| Crystal | Space group | Method | Remark | Result |
|---|---|---|---|---|
| HgC₃NH₄Cl₂ | P-1, triclinic | r2SCAN+rVV10 | - | E_above_hull 227 meV atom⁻¹; cohesive energy 3.99 eV/atom; volumetric mass density 3.63 g cm⁻³; spin-orbit-corrected formation energy per atom -0.291 eV/atom |
| C₉H₉N₃O₂ | P-1, triclinic | r2SCAN+rVV10 | - | E_above_hull 352 meV atom⁻¹; cohesive energy 4.87 eV/atom; volumetric mass density 1.56 g cm⁻³ |
| C₁₀H₁₆N₄O₉Pb | P-1, triclinic | r2SCAN+rVV10 | - | E_above_hull 203 meV atom⁻¹; cohesive energy 4.61 eV/atom; volumetric mass density 2.42 g cm⁻³; spin-orbit-corrected formation energy per atom -0.544 eV/atom |
| SrRhAtO6 | P312 | DFT-r2SCAN | - | E_above_hull 16 meV atom⁻¹; volumetric mass density 6.17 g cm⁻³; spin-orbit-corrected formation energy per atom -1.147 eV/atom |
| C₁₃H₉N₅O₅Zn | C2/c, monoclinic | r2SCAN+rVV10 | - | E_above_hull 321 meV atom⁻¹; cohesive energy 5.10 eV/atom; volumetric mass density 2.02 g cm⁻³ |
| Ti(TeO₃)₂ | P2₁/c, monoclinic | DFT-r2SCAN | - | E_above_hull 25 meV atom⁻¹; cohesive energy 4.73 eV/atom; volumetric mass density 4.80 g cm⁻³; spin-orbit-corrected formation energy per atom -1.795 eV/atom |
| PbBiVO₅ | C2/m, monoclinic | DFT-r2SCAN | - | E_above_hull 9 meV atom⁻¹; cohesive energy 4.93 eV/atom; volumetric mass density 7.46 g cm⁻³; spin-orbit-corrected formation energy per atom -1.836 eV/atom |
| half-Heusler HfCoAs | - | DFT-r2SCAN | - | E_above_hull 0.0 meV atom⁻¹; cohesive energy 5.47 eV/atom; volumetric mass density 10.81 g cm⁻³; spin-orbit-corrected formation energy per atom -0.817 eV/atom |
| BaInAlTe4 | P4/nbm | r2SCAN+rVV10 | - | E_above_hull 3 meV atom⁻¹; cohesive energy 3.67 eV/atom; volumetric mass density 5.05 g cm⁻³; spin-orbit-corrected formation energy per atom -0.999 eV/atom |
| BaSmAgS₃ | Cmcm, orthorhombic | r2SCAN+rVV10 | 4f levels left out | E_above_hull 0.0 meV atom⁻¹; volumetric mass density 5.52 g cm⁻³ |
| LiTlCuBr₄ | P-1, triclinic | r2SCAN+U+rVV10 | - | E_above_hull 57 meV atom⁻¹; volumetric mass density 4.97 g cm⁻³; spin-orbit-corrected formation energy per atom -0.879 eV/atom |
| TlBa2RuO6 | C2/m | DFT-r2SCAN | - | E_above_hull 0.0 meV atom⁻¹; cohesive energy 4.87 eV/atom; volumetric mass density 7.74 g cm⁻³; spin-orbit-corrected formation energy per atom -1.907 eV/atom |
| Rb₆PuI₈ | R-3, rhombohedral | r2SCAN+U | - | E_above_hull 17 meV atom⁻¹; volumetric mass density 4.03 g cm⁻³ |
| Tl₃TmBi₂Se₆ | C2/m, monoclinic | r2SCAN+rVV10 | 4f levels left out | E_above_hull 2 meV atom⁻¹; volumetric mass density 8.00 g cm⁻³; spin-orbit-corrected formation energy per atom -0.797 eV/atom |
| Na6U2Mo4O21 | P-1 | DFT-r2SCAN | - | E_above_hull 0.0 meV atom⁻¹; cohesive energy 5.50 eV/atom; volumetric mass density 4.75 g cm⁻³; spin-orbit-corrected formation energy per atom -2.495 eV/atom |
| K₂MgSiTe₄ | I-42m, tetragonal | r2SCAN+rVV10 | - | E_above_hull 0.0 meV atom⁻¹; cohesive energy 3.19 eV/atom; volumetric mass density 4.13 g cm⁻³; spin-orbit-corrected formation energy per atom -0.868 eV/atom |
| Ba₂PrRuO₆ | C2/m, monoclinic | DFT-r2SCAN | 4f levels left out | E_above_hull 0.0 meV atom⁻¹; volumetric mass density 6.53 g cm⁻³; total magnetic moment μ_tot excluding 4f electrons 0.00 μB per formula unit |
| NaPb₂IO₆ | P2₁/c, monoclinic | DFT-r2SCAN | - | E_above_hull 0.0 meV atom⁻¹; cohesive energy 3.57 eV/atom; volumetric mass density 7.77 g cm⁻³; spin-orbit-corrected formation energy per atom -0.992 eV/atom |
| C₁₆H₁₁Cl₂CuN₃O₂ | P-1, triclinic | r2SCAN+rVV10 | - | E_above_hull 270 meV atom⁻¹; cohesive energy 5.18 eV/atom; volumetric mass density 1.85 g cm⁻³ |
| C13H15NO3 | Cc | r2SCAN+rVV10 | - | E_above_hull 159 meV atom⁻¹; cohesive energy 4.89 eV/atom; volumetric mass density 1.38 g cm⁻³ |
| Li₂SrGeSe₄ | I-42m, tetragonal | DFT-r2SCAN | - | E_above_hull 0.0 meV atom⁻¹; cohesive energy 3.67 eV/atom; volumetric mass density 4.19 g cm⁻³ |
| ordered AgTe₀.₅Se₀.₅S | Cc, monoclinic | r2SCAN+rVV10 | - | E_above_hull 16 meV atom⁻¹; cohesive energy 3.02 eV/atom; volumetric mass density 5.75 g cm⁻³; spin-orbit-corrected formation energy per atom -0.061 eV/atom |
| Ag₂NpBr₅ | P1, triclinic | r2SCAN+rVV10 | - | E_above_hull 84 meV atom⁻¹; cohesive energy 3.44 eV/atom; volumetric mass density 5.99 g cm⁻³; spin-orbit-corrected formation energy per atom -1.075 eV/atom |
| Rb₂ScUSe₄ | P2/m, monoclinic | r2SCAN+rVV10 | - | E_above_hull 19 meV atom⁻¹; cohesive energy 4.56 eV/atom; volumetric mass density 5.40 g cm⁻³; spin-orbit-corrected formation energy per atom -1.711 eV/atom |
| CaSc₂Te₄ | Imma, orthorhombic | r2SCAN+rVV10 | - | E_above_hull 27 meV atom⁻¹; cohesive energy 4.50 eV/atom; volumetric mass density 4.91 g cm⁻³; spin-orbit-corrected formation energy per atom -1.544 eV/atom |
| Rb₂PtI₂Br₄ | I4/mmm, tetragonal | r2SCAN+rVV10 | - | E_above_hull 9 meV atom⁻¹; cohesive energy 2.93 eV/atom; volumetric mass density 5.15 g cm⁻³; spin-orbit-corrected formation energy per atom -1.079 eV/atom |
| SrPuBr₆ | R-3, rhombohedral | r2SCAN+rVV10 | - | E_above_hull 32 meV atom⁻¹; cohesive energy 3.68 eV/atom; volumetric mass density 4.84 g cm⁻³; spin-orbit-corrected formation energy per atom -1.880 eV/atom |
| KLuTe2 | R-3m | r2SCAN+rVV10 | - | E_above_hull 0.0 meV atom⁻¹; cohesive energy 4.20 eV/atom; volumetric mass density 5.78 g cm⁻³; spin-orbit-corrected formation energy per atom -1.565 eV/atom |
| RbGdP₂Se₆ | P2₁, monoclinic | r2SCAN+rVV10 | - | E_above_hull 0.0 meV atom⁻¹; cohesive energy 3.79 eV/atom; volumetric mass density 4.72 g cm⁻³ |
| C₁₂H₁₀MgO₅S | C2/c, monoclinic | r2SCAN+rVV10 | - | E_above_hull 212 meV atom⁻¹; cohesive energy 5.13 eV/atom; volumetric mass density 1.52 g cm⁻³ |
| CsGd(SeO₄)₂ | P-3, trigonal | DFT-r2SCAN | - | E_above_hull 0.0 meV atom⁻¹; cohesive energy 4.38 eV/atom; volumetric mass density 4.08 g cm⁻³ |
| YBi₂O₄At | P4/mmm, tetragonal | DFT-r2SCAN | - | E_above_hull 0.0 meV atom⁻¹; volumetric mass density 8.56 g cm⁻³; spin-orbit-corrected formation energy per atom -1.911 eV/atom |